Computed values

Formula, Space group, Method, Energy of formation [eV per atom]
ordered Hf₀.₇₅Ti₀.₂₅N, "P4/mmm, No. 123", PET-OMAD-S (machine-learned potential), -1.9